r2SCAN meta-GGA gives Ta2VNi6Ga3 (P63/mmc) a unit cell volume of 312.5 Å³ and a number of atoms in the cell of 24.
vdW-DF3-opt1 gives HgMg2S2Se (R3m) a unit-cell volume (hexagonal axes) of 444.3 Å³, a number of formula units Z of 3 and a volume per atom of 24.68 Å³.
DFT (PBEsol) predicts that Ag7Au2Sn3 (P3m1) has a conventional cell volume of 225.4 Å³, a number of atoms in the cell of 12 and a volume per atom of 18.79 Å³.
r²SCAN+rVV10 gives chromium thiophosphate (C2/m, monoclinic) a conventional cell volume of 484.3 Å³, a number of atoms in the cell of 24 and a volume per atom of 20.18 Å³.
r²SCAN+rVV10 predicts that LuInS2 (R-3m) has a cell volume (hexagonal axes) of 289.3 Å³ and a number of atoms in the cell of 12.
r²SCAN+D3(BJ) gives Au₂CdSiTe₄ (I-42m, tetragonal) a cell volume V of 484.8 Å³ and a number of atoms in the cell of 16.
r²SCAN+rVV10 predicts that C₁₄H₃₂CaN₁₀O₁₆ (P-1, triclinic) has a unit-cell volume of 638.8 Å³, a number of formula units Z of 1 and a volume per atom of 8.750 Å³.
DFT (PBE) predicts that LaCuZr₂O₆ (P4/mmm, tetragonal) has a cell volume V (10 atoms) of 139.8 Å³.
DFT (PBEsol) gives Cd₂PbS₂Te (Imm2, orthorhombic) (remark: doubtful: it relaxed to a cell whose proportions differ from the given one's by over 8%) a unit cell volume of 340.2 Å³, a number of atoms in the cell of 12 and a volume per atom of 28.35 Å³.
rev-vdW-DF2 predicts that AcIrI (R-3m, rhombohedral) has a volume of the unit cell (hexagonal axes) of 609.5 Å³ and a number of formula units Z of 6.
r2SCAN meta-GGA gives ordered Mg₀.₁₂₅Cd₀.₈₇₅O (P3m1, trigonal) a unit cell volume of 250.1 Å³ and a number of atoms in the cell of 16.
PET-OMat-S (machine-learned potential) predicts that nickel carbide (P6₃22, hexagonal) has a volume of the unit cell (Z = 2) of 78.23 Å³.
DFT (PBE) gives C15 ScAl₂ a cell volume V of 435.5 Å³, a number of formula units Z of 8 and a volume per atom of 18.14 Å³.
DFT (PBEsol) gives CuTa₂Sb₃ (P-4m2, tetragonal) a volume of the unit cell (6 atoms) of 115.5 Å³.
DFT (PBEsol) gives Cs₂Pb₂Br₃I₃ (Pmmm, orthorhombic) a unit cell volume of 446.8 Å³ and a number of formula units Z of 1.
MACE-MPA-0 (machine-learned potential) gives Mg₆S₂Se₃Te (P3m1, trigonal) a unit cell volume of 323.3 Å³ and a number of formula units Z of 1.
r2SCAN meta-GGA predicts that In₂WO₃ (R-3, rhombohedral) has a unit cell volume (hexagonal axes) of 1902 Å³ and a number of formula units Z of 18.
r2SCAN meta-GGA predicts that Cu₅AgAl₆ (P2/m, monoclinic) has a volume of the unit cell of 163.0 Å³, a number of atoms in the cell of 12 and a volume per atom of 13.58 Å³.
r²SCAN+U predicts that GdFeO3-type YVO₃ has a volume of the conventional unit cell (20 atoms) of 225.8 Å³.
DFT (PBE) predicts that Ni₃Sn₃Sb (Cm, monoclinic) has a unit cell volume (14 atoms) of 258.4 Å³ and a volume per atom of 18.45 Å³.
r²SCAN+rVV10 predicts that Be3TeSe2 (Cc) has a unit cell volume of 450.2 Å³ and a number of formula units Z of 4.
r2SCAN meta-GGA predicts that ScLaPt2Al2 (P-3m1) has a unit cell volume of 121.7 Å³ and a number of atoms in the cell of 6.
r2SCAN meta-GGA predicts that NbMnB₃ (Cmcm, orthorhombic) has a cell volume of 179.8 Å³ and a number of atoms in the cell of 20.
r2SCAN meta-GGA gives Ni₂Cu₂Zn₃ (I4/mmm, tetragonal) a volume of the unit cell (14 atoms) of 165.3 Å³.